According to r²SCAN, tetragonal Pd5ZnSi (space group P4/mmm, tetragonal) has a volume per atom of 14.9 Å^3/atom.
According to r2SCAN+rVV10, I4/mmm Sr4As2O(001) on top of F-43m ZnS(100) has a work of separation of 1.12 J m-2, a shortest nearest-neighbor distance across the interface of 2.37 angstrom and an interface dipole potential step ΔV of -1.26 eV.
At the optB86b-vdW level, trigonal BSCl (space group P3m1, trigonal) shows an interlayer slip barrier per unit area of 0.73 meV/Å² and a sliding barrier ΔE_slide (larger value if there are two inequivalent gaps) of 0.73 meV/Å².
According to r2SCAN+rVV10, Na2TeI6 (space group P-31m) has a density of 4.48 g cm⁻³, an energy relative to the most stable decomposition products of 83 meV/atom and a cohesion energy of 2.15 eV per atom.
At the r2SCAN with HSE06 band edges level, the S_i defect in rhombohedral Sc3InS6 (space group R3, rhombohedral) (remark: further charges may be stable) shows a number of unpaired electrons per defect of charge +4 of 0.00, a number of unpaired electrons per defect of charge +3 of 1, a number of unpaired electrons per defect of charge +2 of 0.00, a number of unpaired electrons per defect of charge 0 of 0.00 and a number of unpaired electrons per defect of charge -2 of 0.00.
At the r2SCAN+U level, trigonal RbNaNpCl6 (space group P-31c, trigonal) shows a magnetic moment on the neptunium atom of 2.88 Bohr magnetons.
At the r²SCAN level, a (101) slab of tetragonal VH2 (space group I4/mmm, tetragonal) (top layer H, then V) shows a perpendicular relaxation of the outermost hydrogen atoms away from the slab's central plane of 0.28 angstrom.
According to r2SCAN+rVV10, orthorhombic CdZnTeSe (space group I2_12_12_1, orthorhombic) has an average frequency weighted by the Cd partial VDOS of 98 cm-1, an average frequency weighted by the Zn partial VDOS of 140 cm-1, an average frequency weighted by the Te partial VDOS of 116 cm-1 and an average frequency weighted by the Se partial VDOS of 148 cm-1.
At the SCAN+rVV10 level, monoclinic InGaS2Te (space group Cc, monoclinic) shows an electron effective mass of 0.23 m0.
At the PBEsol level, the In_Ga defect (site 5 of 5) in monoclinic Ga5Al2Sb7 (space group Cm, monoclinic) (1 in 15) shows a lattice constant a of 7.522 angstrom, a lattice parameter b of 4.341 angstrom, a lattice parameter c of 24.95 angstrom, a mean distance between the dopant and its 4 nearest neighbours of 2.785 angstrom and an atomic volume change ΔΩ/Ω_0 of 0.926 %.
According to r²SCAN, monoclinic Si2C (space group P2_1, monoclinic) has a volume per atom of 13.2 Å^3/atom.
At the r2SCAN+rVV10 with HSE06 band edges level, the Cmcm FeAl6(001)/Pnma LaScO3(001) interface (remark: this method failed a lab check: a barrier's change between two metals on one substrate) shows a Schottky barrier height for electrons of 1.73 eV and a Schottky barrier height for holes of 4.11 eV.
According to r2SCAN+rVV10 with HSE06 band edges, the C_Sb defect in orthorhombic SrCaMgSbAs (space group Cmc2_1, orthorhombic) (remark: further charges may be stable) has a (2+/0) level relative to the valence band maximum of 0.08 eV, a (2+/0) level's depth below the conduction band minimum of 1.48 eV, a (0/-) level relative to the valence band maximum of 0.76 eV and a (0/-) level's depth below the conduction band minimum of 0.80 eV.
According to r2SCAN + spin-orbit coupling, orthorhombic In5S5Br (space group Pmn2_1, orthorhombic) has a thermopower S (undoped, a direction, 900 K) of -269 μV/K, an intrinsic Seebeck coefficient along the b axis at 900 K of -447 μV/K and a c-axis Seebeck coefficient α_c (undoped, T = 900 K) of 218 μV/K.
According to r²SCAN, hexagonal ScNb3Se6 (space group P6_3/mcm, hexagonal) has an electron effective mass of 0.54 m0.
At the r2SCAN+rVV10 level, tetragonal CuAl2Se4 (space group I-42m, tetragonal) shows a bulk modulus of 47 GPa.
According to MS-PBEl, tetragonal BaCa3Sr2Fe2O12 (space group P-4, tetragonal) (remark: doubtful: it includes the strain energy of another functional's geometry) has a ΔE_f of -1.97 eV per atom.
According to r2SCAN with HSE06 band edges, the C_Sn defect in cassiterite (SnO2) (remark: further charges may be stable) has a 300 K emission peak width (FWHM) for capture of a CBM electron by the +1 charge state of 0.54 eV.
At the r²SCAN level, orthorhombic Ca2CuAl2 (space group Immm, orthorhombic) shows a magnetic moment of 0.00 μ_B/atom.
At the r²SCAN level, tetragonal SrCaBe4Al4N8 (space group P4/m, tetragonal) shows a volume per atom of 9.8 Å^3/atom.
According to HSE06, monoclinic Ba2Zn2Ge (space group C2/c, monoclinic) (on the lattice of Ba2Zn2Sn) (remark: doubtful) has an electronic DOS in a window of about ±0.2 eV centered on the Fermi energy of 0.529 states/eV per atom.
According to r2SCAN with HSE06's shift, amorphous Te-S-Ga (31 at.% S and 19 at.% Ga, balance Te) (remark: a learned potential made the glass) has a refractive index at 1550 nm of 3.860.
According to r2SCAN+rVV10 shifted to the HSE06 gap, KPb2Br5 (space group I4/mcm) has a refractive index n (λ → ∞) of 2.20, an ion-clamped dielectric constant of 4.85, a refractive index at 589 nm of 2.31, a long-wavelength birefringence of 0.064, a Δn at 589 nm of 0.076 and an Abbe no. of 16. As measured, KPb2Br5 (monoclinic, P21/c) has a refractive index of 2.247 (at 630 nm, greatest principal value).
At the LAK level, hexagonal La2O3 (space group P-3m1) shows a theoretical direct band gap of 4.447 eV. Measurements on La2O3 (C-form, Ia-3) find an optical gap of 5.6 eV (film, onset of strong absorption, UV absorption edge).